Simulation summary

1. tetragonal Br2Cl4Rb2Ru (space group I4/mmm): r²SCAN+rVV10 shifted to the HSE06 gap calculated absorption onset relative to the band gap 0.25 eV, direct absorption onset at α = 10 μm⁻¹ 1.88 eV, ideal solar cell efficiency η (thickness L = 0.5 μm, direct absorption) 15.0 %
2. orthorhombic chlorine dioxide (space group Pbca): r²SCAN+rVV10 energy separation between the two highest valence bands 0.12 eV
3. Cs2Rb3H5 (space group C2/m): r²SCAN+rVV10 Vzz at the Cs nucleus -1.11 ×10²¹ V/m², cesium electric field gradient (EFG) asymmetry parameter 0.08, Cs quadrupolar coupling constant CQ (absolute value) 0.092 MHz, Cs NQR frequency ν_NQR (highest line) 0.020 MHz
4. In2Te5(I) (space group Cc), (001) surface, ending in Te over Te and In, from the bulk band edges: HSE06 surface ionization energy 5.3 eV
5. triclinic Cl14FeNa (space group P1): r²SCAN+rVV10 shifted to the HSE06 gap calculated absorption onset relative to the band gap 0.08 eV, direct absorption onset at α = 10 μm⁻¹ 2.06 eV, α_dir(589 nm) 12 per μm, ideal solar cell efficiency η (thickness L = 0.5 μm, direct absorption) 27.7 %
6. monoclinic BaIr2SbSn (space group P2_1/m): r2SCAN density of states at the Fermi energy 0.70 per eV per atom
7. orthorhombic Ge7Rh2Y3 (space group Cmmm): r2SCAN product of resistivity and electron mean free path along the least favourable axis 32.8 ×10⁻¹⁶ Ω m²
8. rhombohedral CuS8Ti4 (space group R-3m): r2SCAN absorptive part of the interband relative permittivity at 0.5 eV 2.6, absorptive part of the interband relative permittivity at 0.75 eV 6.0, absorptive part of the interband relative permittivity at 1 eV 11, absorptive part of the interband relative permittivity at 1.25 eV 10, absorptive part of the interband relative permittivity at 1.5 eV 7.7, absorptive part of the interband relative permittivity at 2 eV 11
9. orthorhombic lithium iron silicate (space group Pmn2_1): r²SCAN+U specific heat capacity at constant volume cV (T = 298 K) 0.839 kJ/(kg K)
10. tetragonal B2FeNb2 (space group P4/mbm): r2SCAN theoretical density 7.65 g/cm3, E_compound − E_competing phases 19 meV/atom, E_coh 6.64 eV atom⁻¹, density of states at the Fermi level 0.32 per eV per atom
11. half-Heusler titanium cobalt antimonide (space group F-43m): HSE06 calculated band gap 1.4 eV
12. orthorhombic Ba4InO8Ta (space group Cmmm): r2SCAN average LO phonon energy 56 meV